Q: What does DFT-PBEsol give for cubic Li2CdIn (space group #216)?
A: The unit cell volume is 295.5 Å³ and the number of atoms in the cell is 16.

Q: What does SevenNet-l3i5 (machine-learned potential) give for monoclinic Li3UO4 (space group #13)?
A: The unit cell volume is 178.7 Å³ and the number of formula units Z is 2.

Q: What does DFT (r2SCAN) give for orthorhombic Hg2ZnTe2Se (space group #44)?
A: The unit cell volume (12 atoms) is 369.8 Å³.

Task: estimate the DFT-PBEsol result for tetragonal CoVAl (space group #107).
Answer: unit cell volume 73.29 Å³ and number of atoms in the cell 6

Task: estimate the rev-vdW-DF2 result for trigonal Ge2SbGaSe5 (space group #156).
Answer: unit cell volume (Z = 1) 211.7 Å³

Task: estimate the DFT (r2SCAN) result for ScCuZnAl (space group F-43m).
Answer: unit cell volume 243.8 Å³, number of formula units Z 4 and volume per atom 15.24 Å³

Task: estimate the DFT (r2SCAN) result for Ti3TaIn2 (space group P-3m1).
Answer: unit cell volume (Z = 1) 109.8 Å³

Q: What does optB88-vdW give for rhombohedral In4NAs3 (space group #160)?
A: The unit cell volume (hexagonal axes, 24 atoms) is 634.8 Å³.

Task: estimate the DFT (r2SCAN) result for orthorhombic Rh21PdPt2 (space group #71).
Answer: unit cell volume (Z = 2) 666.8 Å³

Q: What does DFT (r2SCAN) give for tetragonal Hf4TiN4 (space group #87)?
A: The unit cell volume is 222.4 Å³, the number of atoms in the cell is 18 and the volume per atom is 12.36 Å³.

Q: What does EAM (force field) give for PtCu3 (space group I4/mmm)?
A: The unit cell volume (16 atoms) is 189.0 Å³.

Task: estimate the r2SCAN+rVV10 result for orthorhombic NaNb2Se4 (space group #58).
Answer: unit cell volume (14 atoms) 317.0 Å³

Task: estimate the hybrid DFT (HSE06) result for triclinic NbV3O10 (space group #1).
Answer: unit cell volume (14 atoms) 264.8 Å³ and volume per atom 18.92 Å³

Q: What does RPBE give for cubic MnRhNiGe (space group #216)?
A: The unit cell volume (Z = 4) is 220.3 Å³.

Task: estimate the r2SCANh result for rhombohedral PbGe51 (space group #146).
Answer: unit cell volume (hexagonal axes, Z = 3) 3576 Å³

Q: What does DFT (r2SCAN) give for SrGa2Al4 (space group Cmmm)?
A: The unit cell volume is 276.1 Å³ and the number of atoms in the cell is 14.

Task: estimate the r2SCAN+rVV10 result for K5PaS5 (space group C2/m).
Answer: unit cell volume 678.3 Å³ and number of atoms in the cell 22

Q: What does PBEsol+D3(BJ) give for tetragonal cesium tetrachlorozincate (space group #139)?
A: The unit cell volume is 398.4 Å³ and the number of formula units Z is 2.

Q: What does hybrid DFT (HSE06) give for tetragonal BaZnGa3 (space group #107)?
A: The unit cell volume is 224.5 Å³ and the number of atoms in the cell is 10.

Q: What does DFT-PBEsol give for hexagonal CsYTe2 (space group #194)?
A: The unit cell volume is 302.2 Å³ and the number of formula units Z is 2.

Q: What does DFT (r2SCAN) give for tetragonal La2CoInGa (space group #123)?
A: The unit cell volume (5 atoms) is 128.6 Å³.

Q: What does DFT (r2SCAN) give for V3Fe5Zn2 (space group P4/mmm)?
A: The unit cell volume is 383.4 Å³, the number of formula units Z is 3 and the volume per atom is 12.78 Å³.

Q: What does DFT-PBEsol give for V3Ru (space group Immm)?
A: The unit cell volume (8 atoms) is 103.3 Å³.

Task: estimate the DFT (r2SCAN) result for rhombohedral Ti2V3Mn (space group #166).
Answer: unit cell volume (hexagonal axes) 254.6 Å³ and number of atoms in the cell 18

Task: estimate the DFT (r2SCAN) result for hexagonal TiWHfC (space group #187).
Answer: unit cell volume 119.4 Å³ and number of formula units Z 2

Q: What does DFT (r2SCAN) give for orthorhombic CuAgAl2 (space group #63)?
A: The unit cell volume is 237.9 Å³ and the number of atoms in the cell is 16.

Q: What does DFT (r2SCAN) give for ScPd5Zn4 (space group P4/mmm)?
A: The unit cell volume (Z = 1) is 147.0 Å³.

Q: What does r2SCAN+rVV10 give for orthorhombic Cd3BeTe4 (space group #31)?
A: The unit cell volume (Z = 2) is 496.5 Å³.

Q: What does SevenNet-0 (machine-learned potential) give for monoclinic Mg2ZnCd3O6 (space group #8)?
A: The unit cell volume is 347.8 Å³ and the number of formula units Z is 2.

Task: estimate the r2SCAN+rVV10 result for monoclinic Ge8Bi2AsP3 (space group #6).
Answer: unit cell volume (14 atoms) 286.5 Å³

Task: estimate the r2SCANh result for orthorhombic lanthanum ferrite.
Answer: unit cell volume 241.6 Å³ and number of atoms in the cell 20

Task: estimate the r2SCAN+U result for monoclinic LaCuMgFeO6 (space group #7).
Answer: unit cell volume 222.2 Å³, number of formula units Z 2 and volume per atom 11.11 Å³